{"compound": "monoclinic CsMn2InCl6", "space_group": "C2/c", "method": "r²SCAN+U+rVV10", "mean Cs Bader volume [Å³]": 38.2, "mean Mn Bader volume [Å³]": 14.1, "mean In Bader volume [Å³]": 31.1, "mean Cl Bader volume [Å³]": 33.3}
{"compound": "hexagonal CuCNTe", "space_group": "P63mc", "method": "HSE06 hybrid DFT", "calculated band gap [eV]": 2.32}
{"compound": "Ag4In2B2PSe7", "space_group": "P1", "system": "far pair", "method": "HSE06 hybrid DFT", "remark": "doubtful: it includes the strain energy of another functional's geometry", "pair interaction energy E_int (negative values indicate attraction) [eV]": -0.276}
{"compound": "rhombohedral Zr6RhPd", "space_group": "R-3", "method": "r2SCAN meta-GGA", "density of states at the Fermi level [per eV per atom]": 0.99}
{"compound": "orthorhombic yttrium monoaluminate", "method": "Boltzmann equation in r²SCAN+rVV10", "relative coherence contribution to the lattice thermal conductivity at 300 K (BTE, r2SCAN) [%]": 5.06, "ratio of κL in the most conductive direction to that in the least conductive at 300 K (Boltzmann transport, r²SCAN)": 1.25, "lowest principal lattice thermal conductivity at 300 K from the phonon Boltzmann equation with r2SCAN force constants [W/(m·K)]": 10.37, "mean relative phonon linewidth at 300 K (BTE, r2SCAN) [%]": 1.46, "isotropically averaged lattice contribution to the thermal conductivity at 300 K (vdW-corrected r2SCAN) [W/(m·K)]": 12.0, "measured": "thermal conductivity = 11 W/(m K) (orthorhombic, single crystal, 300 K, undoped)"}
{"compound": "monoclinic K4Co(PO4)2", "space_group": "C2/m", "method": "r²SCAN+U shifted to the HSE06 gap", "long-wavelength refractive index": 1.60, "optical dielectric constant": 2.57, "n(589 nm)": 1.62, "birefringence in the long-wavelength limit": 0.039, "589 nm birefringence": 0.042, "Abbe number Vd": 67}
{"compound": "orthorhombic tin(II) tungstate", "space_group": "Pnna", "method": "r2SCAN meta-GGA", "CBM effective mass [m_0]": 2.20}
{"compound": "rhombohedral Ti3TaCo4", "space_group": "R-3m", "method": "r2SCAN meta-GGA", "remark": "doubtful: the cells may be in different spin or electronic states, so their differences needn't come from the stated change", "V/N [Å³ per atom]": 13.2}
{"compound": "β-gallium sesquioxide", "system": "hafnium–hafnium complex (Hf_Ga–Hf_Ga)", "method": "r2SCAN meta-GGA", "association energy (positive = bound) for Hf_Ga[+1] + Hf_Ga[+1] -> (Hf_Ga-Hf_Ga)[+2] [eV]": -0.30}
{"compound": "hexagonal WC", "space_group": "P-6m2", "system": "-2.4% uniaxial strain along [1-100]", "method": "r2SCAN meta-GGA", "a-axis lattice constant [Å]": 2.866, "length of lattice vector c [Å]": 2.844, "theoretical density [g/cc]": 15.83, "average distance from each atom to its closest neighbor [Å]": 2.179, "shortest W–neighbor distance in the first coordination shell [Å]": 2.179, "maximum first-shell bond length around tungsten [Å]": 2.198, "measured": "unstrained WC (P-6m2): a = 2.906, c = 2.836 Å (298 K, grains in Co-bonded hard alloy, nitrided, X-ray diffraction); unstrained WC (hexagonal, P-6m2): density = 15.55 g/cm³ (ceramic)"}
{"compound": "rhombohedral Ti2FeNiSb2", "space_group": "R3m", "method": "r2SCAN meta-GGA", "CBM effective mass [m_0]": 2.30}
{"compound": "trigonal Fe5Sn", "space_group": "P-3m1", "method": "r2SCAN meta-GGA", "maximum local moment m_max [Bohr magnetons]": 2.87, "μ_0M_s [T]": 1.93, "absolute DOS spin polarization at EF [%]": 35, "energy change from FM to the most stable non-FM ordering [meV per magnetic atom]": 70}
{"compound": "NbSe2Cl2", "space_group": "P-1", "system": "Ge on Se's site", "method": "r²SCAN+rVV10, against HSE06's band edges", "donor ionization energy ΔED from the conduction band edge [eV]": 1.68, "EA − EV [eV]": 1.35, "trap depth of the deepest defect level, relative to the nearest band edge [eV]": 0.53}
{"compound": "WN(10-12)/Au(100), coincidence cell 4", "method": "r²SCAN+rVV10", "W_sep [J/m²]": 3.67, "shortest interfacial contact distance [Å]": 2.79, "contact potential difference [eV]": -0.763}
{"compound": "hexagonal Ba(BF4)3 (10-11) surface", "space_group": "P63/m", "system": "top layer a half-occupied layer of F, then a half-occupied layer of F, F (out of BF), B (out of BF), a half-occupied layer of F, B, a half-occupied layer of F and 3 F", "method": "r2SCAN meta-GGA", "remark": "The work function lies outside the usual range, so it may be wrong", "outward shift δz of outer F atoms with respect to mid-slab [Å]": -0.41}
{"compound": "tetragonal ScTiGa", "space_group": "P4/nmm", "method": "r2SCAN meta-GGA", "imaginary part of the dielectric constant due to interband transitions at 3 eV": 10, "imaginary part of the dielectric constant due to interband transitions at 5 eV": 6.0}
{"compound": "MgFe3(P2O7)2", "space_group": "P21/c", "method": "r²SCAN+U", "electron effective mass mn* (density of states) [m_0]": 22, "Nc at 300 K [cm⁻³]": 2.6e+21, "E(next same-spin CB) − E(lowest CB) [eV]": 0.00, "energy separation to the opposite-spin conduction band minimum [eV]": 0.47, "mdh* [m_0]": 20, "Nv at 300 K [cm⁻³]": 2.3e+21}
{"compound": "BaSnS2", "space_group": "P21/c", "system": "electrons", "method": "r²SCAN + SOC", "absolute Seebeck coefficient S(T = 900 K) at doping level N = 1e+18 cm⁻³ [μV K⁻¹]": -680, "absolute Seebeck coefficient S(T = 900 K) at doping level N = 1e+19 cm⁻³ [μV K⁻¹]": -482, "absolute Seebeck coefficient S(T = 900 K) at doping level N = 1e+20 cm⁻³ [μV K⁻¹]": -288, "absolute Seebeck coefficient S(T = 900 K) at doping level N = 1e+21 cm⁻³ [μV K⁻¹]": -117}
{"compound": "orthorhombic Mg2(BO3)F", "space_group": "Pnma", "system": "fluorine monovacancy", "method": "r²SCAN with HSE06 band edges", "remark": "further charges may be stable", "unpaired electron count at charge +1": 0.00, "unpaired electron count at charge 0": 1, "unpaired electron count at charge -1": 0.00}
{"compound": "monoclinic NiMnO(BO3)", "space_group": "Pc", "method": "r²SCAN+U", "splitting between the top valence band and the next same-spin band [eV]": 0.00}
{"compound": "single-layer MoTe2 covered by Nd2O3", "method": "r2SCAN meta-GGA", "remark": "a learned potential made the glass; this method failed its lab check", "insulator density [g/cc]": 6.466, "gate dielectric optical permittivity ε_opt": 4.085}
{"compound": "triclinic C16H15N3O5", "space_group": "P-1", "method": "r²SCAN+rVV10", "CBM effective mass [m_0]": 13.00}
{"compound": "orthorhombic Cu6InGe", "space_group": "Pmm2", "method": "r2SCAN meta-GGA", "remark": "metallic, and in good metals electrons carry most of the heat", "Pugh's ductility index (B/G)": 2.93, "longitudinal sound velocity vL [km/s]": 4.65, "transverse sound velocity [km/s]": 2.25, "vm [km/s]": 2.53, "Debye temperature θD [K]": 320, "lower limit of lattice thermal conductivity [W/(m·K)]": 0.92}
{"compound": "hexagonal Y3Mg3Pt2Au", "space_group": "P-62m", "method": "r2SCAN meta-GGA", "electron occupation of the 4d subshell per yttrium atom": 2.2, "occupied Y 4d band centre relative to EF [eV]": -2.32, "electron occupation of the 5d subshell per platinum atom": 9.1, "occupied Pt 5d band centre relative to EF [eV]": -3.51, "electron occupation of the 5d subshell per gold atom": 9.7, "occupied Au 5d band centre relative to EF [eV]": -5.37}
{"compound": "monoclinic Fe4OF7", "space_group": "Cm", "method": "r²SCAN+U", "hole effective mass along the c axis [m_0]": 34}
{"compound": "monoclinic SbAlCl6", "space_group": "C2/m", "system": "+1% biaxial strain in the (010) plane, other dimensions held", "method": "PBEsol+D3", "calculated band gap [eV]": 3.48}
{"compound": "cubic perovskite caesium cadmium fluoride", "space_group": "Pm-3m", "method": "r2SCAN meta-GGA", "highest longitudinal-optic (LO) polar mode frequency [cm^-1]": 429}
{"compound": "rhombohedral Cs6SrCl8", "space_group": "R-3", "method": "r²SCAN+rVV10", "V/N [Å³ per atom]": 37.9}
{"compound": "rhombohedral K10PbHf3Mo12O48", "space_group": "R-3", "method": "r2SCAN meta-GGA", "Vzz at the Pb nucleus [×10²¹ V/m²]": -16.0, "EFG asymmetry parameter η at the Pb site": 0.00}
{"compound": "rhombohedral MgZnTeSe", "space_group": "R3m", "system": "nitrogen at the tellurium position, in the growth that favours it most", "method": "r²SCAN+rVV10 with HSE06 band edges", "defect formation energy at the valence band maximum (q = 0) [eV]": 2.83, "defect formation energy at the valence band maximum (q = -1) [eV]": 2.94}
{"compound": "hexagonal TiFeGe", "space_group": "P63/mmc", "method": "DFT (PBEsol)", "ΔHf [eV atom⁻¹]": -0.51}
{"compound": "orthorhombic SrCaCuO3", "space_group": "Imm2", "method": "r2SCAN meta-GGA", "m*h,b [m_0]": 0.28, "hole effective mass along the c axis [m_0]": 4.6, "hole effective mass along a [m_0]": 44}